r2SCAN gives Bi2MoO6 in P42/mnm a formation energy relative to the convex hull of 152 meV per atom, a cohesive energy E$_{c}$ of 4.62 eV/atom, a crystal density of 7.77 g/cm3 and a DFT+SOC formation energy of -1.478 eV/atom. Experimentally, Bi2MoO6 (γ, koechlinite, Pca21) has a density of 8.26 g/cm³ (pycnometry).
r2SCAN gives monoclinic U$_{2}$PbS$_{5}$ in P2$_{1}$/c a formation energy relative to the convex hull of 0.0 meV per atom, a cohesive energy E$_{c}$ of 5.11 eV/atom, a crystal density of 7.52 g/cm3 and a DFT+SOC formation energy of -1.509 eV/atom. Measurements on U2PbS5 (orthorhombic) find a density of 7.75 g/cm³ (calculated from X-ray cell).
r2SCAN gives alluaudite-type Na$_{3}$In$_{2}$P$_{3}$O$_{12}$ a formation energy relative to the convex hull of 0.0 meV per atom, a cohesive energy E$_{c}$ of 4.97 eV/atom and a crystal density of 4.04 g/cm3. Experimentally, Na3In2P3O12 (C2/c) has a density of 4.048 g/cm³ (monoclinic, X-ray density).
r2SCAN+rVV10 gives orthorhombic PdO$_{2}$ in Cmce a formation energy relative to the convex hull of 40 meV per atom, a cohesive energy E$_{c}$ of 3.85 eV/atom and a crystal density of 6.65 g/cm3. Experimentally, PdO2 (rutile, P42/mnm) has a density of 7.44 g/cm³ (powder, pycnometric).
r2SCAN+rVV10 gives monoclinic CdGeI$_{4}$ in C2/m a formation energy relative to the convex hull of 5 meV per atom, a cohesive energy E$_{c}$ of 2.37 eV/atom, a crystal density of 5.37 g/cm3 and a DFT+SOC formation energy of -0.490 eV/atom.
r2SCAN+rVV10 predicts that tetragonal Mg$_{4}$KSb$_{3}$ in P4/mmm has a formation energy relative to the convex hull of 8 meV per atom, a cohesive energy E$_{c}$ of 2.66 eV/atom, a crystal density of 3.47 g/cm3 and a DFT+SOC formation energy of -0.584 eV/atom.
r2SCAN+rVV10 gives monoclinic Y$_{2}$LaTl$_{3}$Te$_{6}$ in C2/m a formation energy relative to the convex hull of 3 meV per atom, a cohesive energy E$_{c}$ of 4.18 eV/atom, a crystal density of 6.67 g/cm3 and a DFT+SOC formation energy of -1.227 eV/atom.
r2SCAN predicts that monoclinic NaP$_{4}$N$_{7}$ in C2/c has a formation energy relative to the convex hull of 0.0 meV per atom, a cohesive energy E$_{c}$ of 4.62 eV/atom and a crystal density of 3.08 g/cm3.
r2SCAN predicts that Ca2InRuO6 in P21/c has a formation energy relative to the convex hull of 0.0 meV per atom, a cohesive energy E$_{c}$ of 5.23 eV/atom and a crystal density of 5.36 g/cm3.
r2SCAN gives orthorhombic CuLuS$_{2}$ in Pnma a formation energy relative to the convex hull of 0.0 meV per atom, a cohesive energy E$_{c}$ of 5.09 eV/atom and a crystal density of 6.38 g/cm3.
r2SCAN predicts that triclinic Yb$_{2}$SiO$_{7}$C in P$\bar{1}$ has a formation energy relative to the convex hull of 0.0 meV per atom, a cohesive energy E$_{c}$ of 6.18 eV/atom, a crystal density of 6.79 g/cm3 and a DFT+SOC formation energy of -2.906 eV/atom.
r2SCAN+rVV10 gives rhombohedral Nb$_{3}$Br$_{8}$ in R$\bar{3}$m a formation energy relative to the convex hull of 0.0 meV per atom, a cohesive energy E$_{c}$ of 4.05 eV/atom and a crystal density of 5.38 g/cm3. When it is measured, the density is 5.404 g/cm³ (β, X-ray density).